formula	symmetry	system	theory	remark	result
tetragonal Ba-Ru-Ga-Al compound BaRuGa2Al	#123	-	r2SCAN meta-GGA	-	interband ε2 (3 eV) 16; interband ε2 (5 eV) 7.7
monoclinic ScGeTe3	#11	-	r2SCAN+rVV10	-	shear modulus 8.2 GPa; Young's modulus 22.9 GPa; Poisson ratio 0.40; density 5.69 g/cm³; hydrostatic bulk modulus 38.3 GPa; universal anisotropy index 11
tetragonal samarium chromium oxide (SmCrO4)	#98	-	HSE06 hybrid DFT	-	electronic permittivity 4.02; refractive index 2.00; birefringence 0.213; reflectance below the gap 0.112; electronic polarisability 9.97 Å³ per formula unit
cubic lithium chromium fluoride (Li4CrF7)	#216	-	r2SCAN+U	-	energy above hull 36 meV/atom; density 2.53 g/cm³
HfRh2Cu	P4/mmm	-	r2SCAN meta-GGA	-	density of states within about 0.2 eV of the Fermi level 0.835 states/eV per atom; mean Fermi velocity 3.053 10⁵ m/s; Drude plasma energy (mean over directions) 4.290 eV; Drude plasma energy (in the basal plane) 4.537 eV; Drude plasma energy (along c) 3.749 eV; resistivity times mean free path, ρλ (mean over directions) 11.10 10⁻¹⁶ Ω m²
Ba2ZnO3	C2/c	Ba vacancy, site 8f at 0.23 0.21 0.35	r2SCAN with HSE06 band edges	further charges may be stable	unpaired electrons (charge -1) 1; unpaired electrons (charge -2) 0.00
rhombohedral calcium copper phosphide (CaCu4P2)	#166	-	r2SCAN meta-GGA	-	nearest neighbours (Cu–P) 2.33 Å; nearest neighbours (Ca–P) 2.98 Å
tetragonal strontium tin oxide (Sr2SnO4)	#138	-	r2SCAN meta-GGA	-	electron Frohlich coupling 2.03; electron polaron binding 120 meV; electron polaron mass 0.59 m_e; hole Frohlich coupling 5.05; hole polaron binding 313 meV; mean longitudinal polar phonon 57 meV
rhombohedral tin selenide (SnSe2)	#166	lattice parameters set to ZrSe2 values	BEEF-vdW	without LO-TO splitting	top optical phonon 247 cm-1
orthorhombic C13H11ClCuN3	#36	-	r2SCAN+rVV10 shifted to the HSE06 gap	-	calculated onset above band gap 0.29 eV; onset of direct absorption at 10 per μm 3.19 eV; direct absorption at 589 nm 0.00 per μm; efficiency of an ideal solar cell 0.5 μm thick by direct absorption 8.6 %
Zr3Se4	P63/m	-	r2SCAN+rVV10	-	states at the Fermi level per eV per atom of its element (Zr 4d) 0.44; states at the Fermi level per eV per atom of its element (Se 4p) 0.042
monoclinic RbReO3S	#14	-	r2SCAN meta-GGA	-	hole mass (along c) 1.6 m_e